Crystal, Space group, Method, Result
La3LuSe6, Pnnm, PBE0, unit cell volume (40 atoms) 1092 Å³
BiSeCl (bismuth selenochloride), "P21/m, no. 11", HSE06+D3(BJ), unit cell volume (6 atoms) 171.0 Å³